DFT results

MgFeGe (space group P4/nmm) was studied in r2SCAN meta-GGA, where its formation energy from the elements equals -0.17 eV atom⁻¹.
Within DFT (PBEsol), CsRbPdH2 (space group R3m) is found to have a formation energy from the elements of -0.24 eV atom⁻¹.
K3SbCl7 (space group Cm) was studied in r2SCAN+rVV10, where its formation energy from the elements equals -1.66 eV atom⁻¹.
calcium zirconium borate (CaZr(BO$_{3}$)$_{2}$) (space group R$\bar{3}$) was studied in r2SCAN meta-GGA, where its formation energy from the elements equals -3.17 eV atom⁻¹.